formula	symmetry	method	remark	result
BaLaHf2O6	P4/mmm, #123	DFT-HSE06	-	unit cell volume 142.2 Å³; number of atoms in the cell 10
WPt	R-3m, #166	EAM (force field)	-	unit cell volume (hexagonal axes, Z = 3) 96.50 Å³
Mg2Si	Fm-3m	r²SCANh	-	unit cell volume (Z = 4) 253.9 Å³; volume per atom 21.16 Å³
Li2SiO3	P3_1, #144	DFT-r2SCAN	-	unit cell volume 175.7 Å³; number of formula units Z 3
Hg2ZnO3	Cmc21	DFT-PBEsol	-	unit cell volume (Z = 4) 365.6 Å³
Mn5Ga3	P4/mmm, #123	DFT-r2SCAN	-	unit cell volume (Z = 1) 112.5 Å³
Cs2SnH5F	I4mm, #107	DFT-PBEsol	-	unit cell volume 343.8 Å³; number of atoms in the cell 18; volume per atom 19.10 Å³
Ti3NbO8	Cmmm, #65	DFT-PBEsol	-	unit cell volume 225.2 Å³; number of formula units Z 2
C-type GaP3O9	Cc, #9	DFT-r2SCAN	-	unit cell volume (Z = 12) 1844 Å³
CrSe	P6_3/mmc, #194	PET-OMat-S (machine-learned potential)	not the ground state	unit cell volume (Z = 2) 78.25 Å³
Zr3Se4Te2	C2/m	rVV10	-	unit cell volume 505.6 Å³; number of formula units Z 2; volume per atom 28.09 Å³
Ga2O3	Pnma, #62	DFT-PBEsol	doubtful: the cells may differ in a second way, such as a distortion that only some of them made, so their differences needn't come from the stated change	unit cell volume 236.3 Å³; number of formula units Z 4; volume per atom 11.82 Å³
TiWO5	Amm2, #38	PET-OMat-S (machine-learned potential)	-	unit cell volume 188.2 Å³; number of atoms in the cell 14
Ti2Ni2GePt	Pmn2_1, #31	DFT-PBEsol	-	unit cell volume 169.5 Å³; number of formula units Z 2
PrZrIr	P4/nmm, #129	DFT-r2SCAN	-	unit cell volume 147.4 Å³; number of atoms in the cell 6
Sc2InGaN4	Cmmm, #65	PET-OMAD-S+D3(BJ) (machine-learned potential)	-	unit cell volume 174.2 Å³; number of formula units Z 2
NaY7C4	P-6m2, #187	DFT-r2SCAN	-	unit cell volume 282.2 Å³; number of atoms in the cell 12
YAsS	C2/m	r²SCAN+D4	-	unit cell volume (Z = 4) 247.1 Å³
LuAl3C3	P6_3/mmc, #194	DFT-PBEsol	-	unit cell volume 168.4 Å³; number of formula units Z 2; volume per atom 12.03 Å³
NbW2S4Se2	P-3m1	GFN1-xTB (tight binding)	-	unit cell volume 148.6 Å³; number of formula units Z 1; volume per atom 16.51 Å³
TaNb3B4	Cm, #8	DFT-PBEsol	-	unit cell volume (16 atoms) 179.0 Å³
CaMnIrGe2	I-4m2, #119	r²SCAN+rVV10	-	unit cell volume (10 atoms) 175.5 Å³; volume per atom 17.55 Å³
Pb2CoMgO4	P4/mmm, #123	MACE-MPA-0 (machine-learned potential)	doubtful: it relaxed to a cell whose proportions differ from the given one's by over 8%	unit cell volume 128.5 Å³; number of formula units Z 1
FeAlGe2	P4_2/mnm, #136	DFT-r2SCAN	-	unit cell volume (16 atoms) 260.2 Å³